First-principles data

Calculations on lithium magnesium hafnium nitride (Li2MgHf2N4) (Pm, No. 6) with DFT (r2SCAN) yield a unit cell volume (9 atoms) of 100.8 Å³ and a volume per atom of 11.20 Å³.
Calculations on TiCo5 (F-43m) with PET-OMat-S (machine-learned potential) yield a unit cell volume of 286.9 Å³, a number of formula units Z of 4 and a volume per atom of 11.96 Å³.
Calculations on Ga2AlP2Sb (I-4m2) with PET-OMAD-S (machine-learned potential) yield a unit cell volume of 273.0 Å³, a number of formula units Z of 2 and a volume per atom of 22.75 Å³.
Calculations on Ni2AuIn3 (Cccm) with DFT (PBEsol) yield a unit cell volume of 445.4 Å³, a number of formula units Z of 4 and a volume per atom of 18.56 Å³.
With DFT (PBEsol), we obtain for WCo5Al4 intermetallic (P4/mmm, No. 123) a unit cell volume (Z = 1) of 114.9 Å³ and a volume per atom of 11.49 Å³.
With BLYP, we obtain for AlAsInSb (P3m1, No. 156) a unit cell volume of 126.2 Å³, a number of formula units Z of 1 and a volume per atom of 31.56 Å³.
Calculations on As7Cu3LiO32SSr8 (Pm, No. 6) with r2SCAN+U yield a unit cell volume (Z = 1) of 794.6 Å³.
Calculations on Cu2Eu2GeSi (P-6m2, No. 187) with hybrid DFT (HSE06) (remark: doubtful: it relaxed to a cell whose proportions differ from the given one's by over 8%) yield a unit cell volume of 135.0 Å³ and a number of formula units Z of 1.